1. scheelite-type PWO: DFT-PBE conventional cell volume 376.3 Å³, number of formula units Z 4, volume per atom 15.68 Å³
2. PbSnSe2 (P4/mmm): r2SCAN+SOC conventional cell volume 112.7 Å³, number of atoms in the cell 4
3. VCo (Cmmm): vdW-DF3-opt2 conventional cell volume (4 atoms) 45.50 Å³, volume per atom 11.38 Å³
4. Mg8MoCd7Sn16As32 (P-4): r2SCAN+rVV10 conventional cell volume (Z = 1) 1763 Å³, volume per atom 27.55 Å³
5. cupric oxide (P4_2/mmc): DFT-PBEsol conventional cell volume (Z = 2) 42.86 Å³
6. Ni3Be (Pm-3m): DFT-PBE conventional cell volume 40.52 Å³, number of formula units Z 1
7. Ag2LiPO4 (I-4): DFT-PBEsol conventional cell volume (16 atoms) 193.8 Å³, volume per atom 12.11 Å³
8. SrCaY4O8 (F-43m): DFT-r2SCAN conventional cell volume (56 atoms) 912.9 Å³